Computed values

| Formula | Symmetry | Functional | Average distance from the Y site to the atoms in its nearest-neighbour shell [Å] |
|---|---|---|---|
| CsS₈Y₅ | C2/m, no. 12 | r2SCAN | 2.735 |